Simulation summary

1. Hg3Mg2Se5 (space group I-4m2): r²SCAN unit-cell volume 564.1 Å³, number of formula units Z 2
2. GeIrLiZr (space group F-43m): HSE unit-cell volume (Z = 4) 242.1 Å³
3. Cd2MgSeTe2 (space group C2): GGA-PBEsol unit-cell volume (Z = 2) 337.8 Å³
4. Pd2Pt3 (space group C2/m): GGA-PBEsol unit-cell volume 147.9 Å³, number of atoms in the cell 10
5. GeSe2SiY4 (space group Cmmm): GGA-PBEsol unit-cell volume 376.8 Å³, number of atoms in the cell 16
6. Nb6O11Si2 (space group P-3m1): r²SCAN unit-cell volume 216.8 Å³, number of formula units Z 1, volume per atom 11.41 Å³
7. CuFe5N4 (space group Pmm2): r²SCAN unit-cell volume 555.0 Å³, number of formula units Z 5
8. As2Cs3K3 (space group R-3m): MACE-MPA-0 (machine-learned potential) unit-cell volume (hexagonal axes) 1276 Å³, number of formula units Z 3, volume per atom 53.18 Å³
9. huanzalaite (magnesium wolframate): GGA-PBEsol unit-cell volume 131.4 Å³, number of formula units Z 2, volume per atom 10.95 Å³
10. GeMo2Si3Ti2 (space group Pm): GGA-PBEsol unit-cell volume 118.5 Å³, number of formula units Z 1, volume per atom 14.82 Å³
11. BaSnF6 (space group Fm-3m): PET-MAD-S 1.6 (machine-learned potential) unit-cell volume 767.3 Å³, number of atoms in the cell 32
12. PdPt3Si2 (space group Amm2): r²SCAN unit-cell volume 522.6 Å³, number of atoms in the cell 36, volume per atom 14.52 Å³
13. Hf4NiGe (space group I422): MACE-MPA-0 (machine-learned potential) unit-cell volume (Z = 2) 226.2 Å³
14. BaCaCu4O4 (space group I-4m2): MACE-MPA-0+D3(BJ) (machine-learned potential) unit-cell volume 297.1 Å³, number of formula units Z 2
15. LuO2Sb (space group C2/m): HSE unit-cell volume (Z = 2) 134.3 Å³
16. Ag2Al8Cu2NiPt3 (space group Fmm2): PET-OMat-S (machine-learned potential) unit-cell volume 953.0 Å³, number of formula units Z 4
17. FeNbRbTe3 (space group P21/m): r²SCAN+rVV10 unit-cell volume (12 atoms) 348.0 Å³
18. Al2CoCu (space group Fm-3m): SevenNet-0 (machine-learned potential) unit-cell volume (Z = 4) 195.5 Å³, volume per atom 12.22 Å³
19. rubidium auride (space group Pm-3m): GGA-PBE unit-cell volume (Z = 1) 73.77 Å³, volume per atom 36.88 Å³
20. Co2GaY2 (space group C2/c): r²SCAN unit-cell volume 369.4 Å³, number of formula units Z 4
21. Ag2Ge4O9 (space group Pca21): r²SCAN unit-cell volume (60 atoms) 738.0 Å³
22. Al4As3In2P3 (space group P3m1): LDA unit-cell volume (Z = 1) 273.8 Å³
23. Cr4Mn5O12 (space group P-1): r²SCAN+U unit-cell volume (Z = 2) 457.4 Å³
24. MgCdRh8Zn4Si2 (space group I4/mmm): GGA-PBEsol unit-cell volume 429.5 Å³, number of atoms in the cell 32
25. AlNbNi2 (space group Fm-3m): r²SCAN-L unit-cell volume (16 atoms) 212.5 Å³
26. CrNi2Pt (space group P4/mmm): r²SCAN unit-cell volume (4 atoms) 49.52 Å³
27. Ta2OsIr2NiZn2 (space group C222): r²SCAN unit-cell volume 696.1 Å³, number of formula units Z 6
28. BeCd3SeTe3 (space group R3m): r²SCAN unit-cell volume (hexagonal axes) 736.7 Å³, number of formula units Z 3, volume per atom 30.70 Å³
29. Se2Te3Zn5 (space group R3m): Stillinger-Weber (force field) unit-cell volume (hexagonal axes) 782.6 Å³, number of formula units Z 3, volume per atom 26.09 Å³
30. O9Si4Sn (space group C2): GGA-PBEsol unit-cell volume 311.3 Å³, number of formula units Z 2, volume per atom 11.12 Å³
31. AgBC4N4 (space group P-43m): r²SCAN unit-cell volume (Z = 1) 188.8 Å³
32. N6PSbZn4 (space group Cm): MACE-MPA-0 (machine-learned potential) unit-cell volume (24 atoms) 291.5 Å³